Task: estimate the BEEF-vdW result for AlGa3S4I4 (space group Cm).
Answer: unit-cell volume 788.9 Å³ and number of formula units Z 2

Q: What does DFT-PBEsol give for Pb4O2SBr2 (space group C2/m, #12)?
A: The unit-cell volume is 449.1 Å³, the number of formula units Z is 2 and the volume per atom is 24.95 Å³.

Q: What does PBE0 give for ZnLiNaTe2 (space group P3m1, #156)?
A: The unit-cell volume (Z = 1) is 132.0 Å³ and the volume per atom is 26.41 Å³.

Q: What does DFT-r2SCAN give for Nb2TaC3 (space group Immm, #71)?
A: The unit-cell volume (Z = 2) is 134.5 Å³ and the volume per atom is 11.21 Å³.